Computed values

Q: What does r²SCAN+U give for LaBi4Fe5O15 in P1?
A: The mean Bader basin volume (La) is 17.9 Å³, the mean Bader basin volume (Bi) is 17.6 Å³, the mean Bader basin volume (Fe) is 7.6 Å³ and the mean Bader basin volume (O) is 12.3 Å³.

Q: What does r²SCAN give for Au2RhZn3Zr3 in P-62m?
A: The mean Bader basin volume (Zr) is 14.4 Å³, the mean Bader basin volume (Rh) is 20.2 Å³, the mean Bader basin volume (Au) is 24.1 Å³ and the mean Bader basin volume (Zn) is 15.3 Å³.

Task: estimate the r²SCAN result for B6LiSi in Cmce.
Answer: mean Bader basin volume (Li) 3.2 Å³, mean Bader basin volume (Si) 8.8 Å³ and mean Bader basin volume (B) 9.7 Å³

Q: What does r²SCAN+rVV10 give for C10H11BrO3 in Cc?
A: The mean Bader basin volume (C) is 8.8 Å³, the mean Bader basin volume (H) is 6.3 Å³, the mean Bader basin volume (O) is 13.2 Å³ and the mean Bader basin volume (Br) is 36.1 Å³.

Q: What does r²SCAN give for InMn2Sc6 in Immm?
A: The mean Bader basin volume (Sc) is 15.6 Å³, the mean Bader basin volume (Mn) is 30.7 Å³ and the mean Bader basin volume (In) is 41.8 Å³.

Task: estimate the r²SCAN+U+rVV10 result for Cl6CoKSc in C2.
Answer: mean Bader basin volume (K) 21.6 Å³, mean Bader basin volume (Co) 10.6 Å³, mean Bader basin volume (Sc) 9.6 Å³ and mean Bader basin volume (Cl) 32.0 Å³

Task: estimate the r²SCAN result for CoCu2Pd5 in I4/mmm.
Answer: mean Bader basin volume (Co) 11.4 Å³, mean Bader basin volume (Pd) 15.4 Å³ and mean Bader basin volume (Cu) 11.2 Å³

Q: What does r²SCAN give for AlBaIn2 in Cmcm?
A: The mean Bader basin volume (Ba) is 30.0 Å³, the mean Bader basin volume (In) is 33.4 Å³ and the mean Bader basin volume (Al) is 21.7 Å³.

Q: What does r²SCAN give for Ir4SnZn2Zr in P4/mmm?
A: The mean Bader basin volume (Zr) is 11.5 Å³, the mean Bader basin volume (Ir) is 19.3 Å³, the mean Bader basin volume (Zn) is 10.6 Å³ and the mean Bader basin volume (Sn) is 13.5 Å³.

Task: estimate the r²SCAN result for Ba2AgZn3 in Fmmm.
Answer: mean Bader basin volume (Ba) 29.9 Å³, mean Bader basin volume (Ag) 31.2 Å³ and mean Bader basin volume (Zn) 27.0 Å³

Task: estimate the r²SCAN result for Al5Ge5V2 in Cmcm.
Answer: mean Bader basin volume (V) 11.3 Å³, mean Bader basin volume (Al) 9.5 Å³ and mean Bader basin volume (Ge) 25.2 Å³

Q: What does r²SCAN give for InSrZn in C2/m?
A: The mean Bader basin volume (Sr) is 20.8 Å³, the mean Bader basin volume (Zn) is 25.6 Å³ and the mean Bader basin volume (In) is 33.3 Å³.

Task: estimate the r²SCAN result for O6Rb in C2/c.
Answer: mean Bader basin volume (Rb) 25.4 Å³ and mean Bader basin volume (O) 13.6 Å³

Q: What does r²SCAN give for Mg2InVN4 in Pmn21?
A: The mean Bader basin volume (Mg) is 5.3 Å³, the mean Bader basin volume (In) is 15.0 Å³, the mean Bader basin volume (V) is 7.8 Å³ and the mean Bader basin volume (N) is 17.3 Å³.

Q: What does r²SCAN give for La2MgRh4Sb3 in P-4m2?
A: The mean Bader basin volume (La) is 22.3 Å³, the mean Bader basin volume (Mg) is 6.3 Å³, the mean Bader basin volume (Rh) is 23.0 Å³ and the mean Bader basin volume (Sb) is 23.1 Å³.

Q: What does r²SCAN give for NaO4Ru2 in Pnma?
A: The mean Bader basin volume (Na) is 7.5 Å³, the mean Bader basin volume (Ru) is 11.2 Å³ and the mean Bader basin volume (O) is 11.1 Å³.